First-principles data

| Formula | Theory | Result |
|---|---|---|
| P63/mmc Ti2GaN(0001) on Pbca HfO2(010) | r2SCAN+rVV10 | minimum distance across the interface d_min 1.99 Å |
| tetragonal TiAl3 (001)/hexagonal MoSe2 (0001) junction | r2SCAN+rVV10 | minimum distance across the interface d_min 2.53 Å; dipole potential step across the interface -0.226 eV |
| P6/mmm TaB2(10-12) on I-42d CuPN2(101) | r2SCAN+rVV10 | minimum distance across the interface d_min 1.98 Å; dipole potential step across the interface -0.759 eV |
| P6/mmm ThNi2(10-11) on Pmc21 AlGaN2(100) [wurtzite (11-20)], fit 4 | r2SCAN+rVV10 | minimum distance across the interface d_min 1.99 Å; dipole potential step across the interface -1.24 eV |